First-principles data

Compound & Space group & System & Functional & Remark & Result \\
\hline
Mg2Te3O8 & C2/c & - & HSE06 & - & theoretical lowest direct bandgap 4.86 eV; theoretical Eg (with SOC) 4.76 eV \\
Zr6SiSb2 & P31m & Nb incorporated on the Zr sublattice (Nb_Zr) (12-fold site), 1 of 18 replaced & r²SCAN+SOC & - & DOS within ~0.4 eV of EF 0.666 states/eV per atom \\
MnSrS2 & Cmcm & - & r²SCAN with spin–orbit coupling & - & magnetic anisotropy energy (MAE) 0.021 meV per magnetic atom \\
Tb4GeSi3 & Pmm2 & - & r²SCAN & 4f moments left out & net spin moment 0.00 Bohr magnetons per atom \\